Computed values

## ZrPd5Pt6 in Immm, no. 71
r²SCAN results
volume: 15.5 A^3/atom

## Sr2Bi2O5 in P21/m, at 600 K
r²SCAN results
upper cut-off frequency enclosing 50% of the integrated spectral thermal conductivity κ(ω) for 100 nm grains: 41 cm⁻¹
upper cut-off frequency enclosing 90% of the integrated spectral thermal conductivity κ(ω) for 100 nm grains: 169 cm⁻¹